PBEsol gives tetragonal PdAgCu2 [P4/mmm, tetragonal] a unit cell volume (Z = 1) of 53.92 Å³. HSE06+D3(BJ) predicts that monoclinic ZrTiVTe6 [Cm, monoclinic] (remark: not the ground state) has a unit cell volume of 473.9 Å³, a number of formula units Z of 2 and a volume per atom of 26.33 Å³. r²SCAN gives cubic ZrNiRhIn [F-43m, cubic] a volume of the unit cell of 261.1 Å³, a number of atoms in the cell of 16 and a volume per atom of 16.32 Å³. PET-OMat-S (machine-learned potential) predicts that trigonal Rh2Ga2Sn [P-3m1, trigonal] has a unit cell volume (Z = 1) of 88.02 Å³. r²SCAN predicts that monoclinic Ca2Ir2Ga3Al [Cm, monoclinic] has a unit cell volume of 312.2 Å³ and a number of formula units Z of 2. vdW-DF3-opt2 predicts that La6Al3ZnCd2 [Cmmm] has a conventional cell volume (Z = 2) of 663.6 Å³. r²SCAN predicts that hexagonal MoNi3 [P63/mmc, hexagonal] has a unit cell volume of 92.66 Å³, a number of atoms in the cell of 8 and a volume per atom of 11.58 Å³. MACE-MPA-0 (machine-learned potential) predicts that orthorhombic Ta2SiGe [Pmmm, orthorhombic] has a unit-cell volume of 65.35 Å³ and a number of formula units Z of 1. r²SCAN predicts that Rb2Ge4O9 [C2/m] has a cell volume (Z = 2) of 438.0 Å³ and a volume per atom of 14.60 Å³. r2SCAN+rVV10 gives RbTi2OTe2 [P4/mmm] a volume of the conventional unit cell of 144.2 Å³ and a number of atoms in the cell of 6. GFN1-xTB (tight binding) gives rhombohedral SnSi9 [R3m, rhombohedral] a unit cell volume (hexagonal axes) of 684.4 Å³, a number of atoms in the cell of 30 and a volume per atom of 22.81 Å³. r²SCAN predicts that tetragonal Zr4AuIn3 [P4/mmm, tetragonal] has a unit-cell volume of 170.3 Å³, a number of atoms in the cell of 8 and a volume per atom of 21.28 Å³. r²SCAN gives rhombohedral Mg2Cd2ZnTe5 [R3m, rhombohedral] a unit cell volume (hexagonal axes) of 999.2 Å³ and a number of formula units Z of 3. MACE-MPA-0 (machine-learned potential) predicts that Al5P3Sb2 [R3m] has a volume of the unit cell (hexagonal axes) of 717.1 Å³ and a number of formula units Z of 3. BEEF-vdW gives tetragonal Sc2Rh4TlAl [P4/mmm, tetragonal] a cell volume V (8 atoms) of 130.8 Å³. r²SCAN gives tetragonal NaBa2SiO4F [I4/mcm, tetragonal] a unit cell volume of 586.1 Å³ and a number of formula units Z of 4. PET-OMat-S (machine-learned potential) gives magnetite (Fe3O4) a conventional cell volume of 629.2 Å³ and a number of formula units Z of 8. r²SCAN predicts that rhombohedral Zr3O2 [R-3c, rhombohedral] has a cell volume (hexagonal axes, Z = 6) of 431.7 Å³. r²SCAN gives orthorhombic LaYRhPd [Amm2, orthorhombic] a unit cell volume (8 atoms) of 184.2 Å³ and a volume per atom of 23.03 Å³. PBEsol gives cubic Ir4InSe8 [F-43m, cubic] a volume of the unit cell (52 atoms) of 1186 Å³ and a volume per atom of 22.80 Å³. r2SCAN+SOC gives rhombohedral LuScSe2 [R3m, rhombohedral] a volume of the unit cell (hexagonal axes, Z = 3) of 256.2 Å³. HSE06 predicts that V6WO12 [R-3] has a cell volume V (hexagonal axes, Z = 3) of 577.4 Å³. GFN1-xTB (tight binding) gives wurtzite GaN [P63mc] a conventional cell volume of 51.83 Å³ and a number of atoms in the cell of 4. revPBE+D3(BJ) gives GaB3P4 [P-43m] a conventional cell volume of 105.1 Å³ and a number of formula units Z of 1. LDA gives SnGe2O6 [P-31m] a conventional cell volume (9 atoms) of 89.48 Å³. HSE06 gives trigonal Sr2SeF2 [P-3m1, trigonal] a conventional cell volume (Z = 1) of 110.3 Å³ and a volume per atom of 22.07 Å³. r2SCANh predicts that Bi2O3 [C2/c] has a unit cell volume of 328.2 Å³, a number of formula units Z of 4 and a volume per atom of 16.41 Å³. PET-OMAD-S+D3(BJ) (machine-learned potential) gives triclinic TiSOCl6 [P-1, triclinic] a unit-cell volume (Z = 2) of 407.4 Å³ and a volume per atom of 22.63 Å³. PET-OMat-S (machine-learned potential) gives SrCa3Sb8 [Cm] a cell volume (24 atoms) of 720.7 Å³ and a volume per atom of 30.03 Å³. PET-MAD-S 1.6 (machine-learned potential) predicts that Ba2PdAg3Ga4 [P-4m2] has a cell volume of 228.7 Å³ and a number of atoms in the cell of 10. r²SCAN gives hexagonal SnSiO4 [P63, hexagonal] a unit-cell volume of 230.0 Å³, a number of formula units Z of 2 and a volume per atom of 19.16 Å³. r²SCAN predicts that trigonal Tb2CF2 [P-3m1, trigonal] has a unit cell volume of 74.60 Å³ and a number of atoms in the cell of 5.